First-principles data

Formula  Space group  System  Theory  Longest Pt bond length in the first coordination shell [angstrom]  Average transverse strain [%]
Pt2TaSi  Pmc2_1, no. 26  -0.75% uniaxial strain along [001]  PBE  3.003  0.162